First-principles data

HfZrO4 [Pc], Mg on Hf's site next to Y on Hf's site, an ordered alloy by HSE06 hybrid DFT (remark: the host may rearrange around Mg_Hf–Y_Hf(+1); Mg_Hf–Y_Hf can rearrange into a lower defect; the host may rearrange around Mg_Hf(+1); a lower state of Mg_Hf(+1) may be missing; the host may rearrange around Y_Hf(+1)) -> association energy (positive = bound) for Fermi level at the host's own trapped hole's level 0.95 eV
α-quartz germanium oxide, complex formed by the O vacancy and Ge-site Y by HSE06 hybrid DFT (remark: the host may rearrange around Y_Ge–v_O(-1); Y_Ge can rearrange into a lower defect) -> association energy (positive = bound) for Y_Ge^{-} + V_O^{0} -> (Y_Ge-V_O)^{-} 0.35 eV
cubic yttrium(III) oxide [Ia-3], complex formed by Y-site Zr and Y-site Si by HSE06 hybrid DFT -> association energy (positive = bound) for Si_Y^{2+} + Zr_Y^{+} -> (Si_Y-Zr_Y)^{3+} -0.24 eV, association energy (positive = bound) for Si_Y^{+} + Zr_Y^{+} -> (Si_Y-Zr_Y)^{2+} -0.07 eV, association energy (positive = bound) for Si_Y^{-} + Zr_Y^{+} -> (Si_Y-Zr_Y)^{0} 0.57 eV, association energy (positive = bound) for Si_Y^{-} + Zr_Y^{0} -> (Si_Y-Zr_Y)^{-} 0.62 eV, association energy (positive = bound) for Si_Y^{-} + Zr_Y^{-} -> (Si_Y-Zr_Y)^{2-} 0.47 eV
diamond-cubic germanium, complex formed by an O interstitial and a P substitutional by r2SCAN meta-GGA -> association energy (positive = bound) for P_Ge^{+} + O_i^{0} -> (P_Ge-O_i)^{+} 0.48 eV
hafnon (hafnium orthosilicate), complex formed by Si-site P and Si-site P by PBE0 -> association energy (positive = bound) for P_Si^{+} + P_Si^{+} -> (P_Si-P_Si)^{2+} -0.26 eV, association energy (positive = bound) for P_Si^{-} + P_Si^{+} -> (P_Si-P_Si)^{0} 0.27 eV, association energy (positive = bound) for P_Si^{-} + P_Si^{-} -> (P_Si-P_Si)^{2-} -0.34 eV
2H-molybdenum(IV) sulfide, complex formed by a H interstitial and S-site C by HSE06 hybrid DFT -> association energy (positive = bound) for C_S^{-} + H_i^{0} -> (C_S-H_i)^{-} 3.61 eV
rutile titania, complex formed by Ti-site Mg and Ti-site Al by r2SCAN meta-GGA (remark: sensitive to the host's soft mode) -> association energy (positive = bound) for Al_Ti^{-} + Mg_Ti^{2-} -> (Al_Ti-Mg_Ti)^{3-} 0.07 eV
α-quartz silicon dioxide, complex formed by a K interstitial and O-site S by HSE06 hybrid DFT (remark: S_O–K_i(+1) is lower with its parts further apart) -> association energy (positive = bound) for Fermi energy at mid-gap 0.01 eV
wurtzite AlN [P63mc], C on N's site next to a vacancy of Al by HSE06 hybrid DFT (remark: C_N–v_Al(+5) can rearrange into a lower defect; C_N–v_Al(+5) may not be converged; C_N–v_Al can rearrange into a lower defect; C_N(+5) may not be converged; v_Al can rearrange into a lower defect) -> association energy (positive = bound) for Fermi energy at the valence band edge 6.71 eV
monoclinic zirconium oxide [P21/c], complex formed by a F interstitial and Zr-site Al by HSE06 hybrid DFT (remark: Al_Zr–F_i(0) can rearrange into a lower defect; Al_Zr–F_i can rearrange into a lower defect; the host may rearrange around F_i(0); F_i can rearrange into a lower defect) -> association energy (positive = bound) for neutral pair from neutral constituents 2.02 eV
m-hafnium dioxide, complex formed by Hf-site Sr and Hf-site Lu by HSE06 hybrid DFT -> association energy (positive = bound) for Fermi energy at mid-gap -0.37 eV, association energy (positive = bound) for Fermi energy at the conduction band edge -0.37 eV
wurtzite GaN [P63mc], C on N's site next to F on N's site by r2SCAN meta-GGA -> association energy (positive = bound) for C_N^{0} + F_N^{2+} -> (C_N-F_N)^{2+} 0.32 eV, association energy (positive = bound) for C_N^{-} + F_N^{2+} -> (C_N-F_N)^{+} 1.02 eV, association energy (positive = bound) for C_N^{-} + F_N^{0} -> (C_N-F_N)^{-} 0.32 eV